formula  symmetry  theory  result
NaCu4Te4  P-6m2  r2SCAN  cell volume (9 atoms) 221.8 Å³
CsTcCl5  C2/m  r2SCAN+rVV10  unit cell volume 379.4 Å³; number of formula units Z 2
FePt3  I4/mmm  PET-OMat-S (machine-learned potential)  cell volume 119.3 Å³; number of formula units Z 2
CeSeF  P4/nmm  TM  cell volume V 116.9 Å³; number of formula units Z 2
Hf2Ta4SiGe3  Amm2  r2SCAN  unit-cell volume (20 atoms) 337.2 Å³; volume per atom 16.86 Å³
AgCu2Sn  Pm  r2SCAN  volume of the unit cell (8 atoms) 126.3 Å³
Mg2TeSO8  P-4m2  SevenNet-l3i5 (machine-learned potential)  volume of the unit cell (Z = 1) 281.6 Å³
SrH2SeS  P3m1  rVV10  cell volume (5 atoms) 114.9 Å³
Ga3AlNAs3  Amm2  r2SCAN  volume of the conventional unit cell (16 atoms) 314.9 Å³
Ca2Ir3PdAs4  P-4m2  r2SCAN  unit cell volume (Z = 1) 183.7 Å³
Y2Ni2O5  P42/m  r2SCAN+rVV10  cell volume 202.8 Å³; number of atoms in the cell 18
VRh2  I4/mmm  HSE06  unit cell volume (6 atoms) 79.98 Å³
Pb4Sn2S2Te3Se  Amm2  MACE-MPA-0 (machine-learned potential)  unit cell volume (24 atoms) 758.7 Å³
Pd5In2Ge  Pbam  PET-OMat-S (machine-learned potential)  conventional cell volume (16 atoms) 266.2 Å³; volume per atom 16.64 Å³
DyCu3Ga2  P6/mmm  r2SCAN  unit cell volume 94.62 Å³; number of atoms in the cell 6
PbRuO3  I4/mcm  r2SCAN  unit cell volume (20 atoms) 247.7 Å³
perovskite lanthanum indium oxide  -  r2SCAN  conventional cell volume 281.6 Å³; number of formula units Z 4
Ti2V4H13  Amm2  r2SCAN  unit-cell volume (38 atoms) 243.6 Å³; volume per atom 6.410 Å³
Tl2VBr4F2  I4/mmm  r2SCAN+U+rVV10  volume of the unit cell 468.4 Å³; number of atoms in the cell 18
CaIn2  P63/mmc  r2SCAN  unit cell volume (6 atoms) 162.7 Å³
Sn2ZrS4Se2  P3m1  LDA  cell volume V 201.9 Å³; number of atoms in the cell 9
PdAs2  Pa-3  r2SCAN  unit cell volume (Z = 4) 219.1 Å³
Ag17In9  Cm  r2SCAN  unit cell volume (104 atoms) 1985 Å³
La2ScGa9  P-3m1  PET-OMAD-S (machine-learned potential)  unit cell volume (12 atoms) 237.0 Å³